Simulation summary

Formula & Symmetry & System & Functional & Remark & Result \\
\hline
NaSn & P4/mmm & - & WC & doubtful: the k-mesh, or the interpolation on it, may be too coarse & density of states within about 0.2 eV of the Fermi level 0.446 states/eV per atom \\
hexagonal NbB$_2$ & - & uniaxially strained by +0.5% along [0001] & PBEsol & - & density of states within about 0.2 eV of the Fermi level 0.336 states/eV per atom; mean Fermi velocity 8.277 10⁵ m/s; Drude plasma energy (mean over directions) 8.525 eV; Drude plasma energy (in the basal plane) 8.487 eV; Drude plasma energy (along c) 8.600 eV; resistivity times mean free path, ρλ (mean over directions) 6.027 10⁻¹⁶ Ω m² \\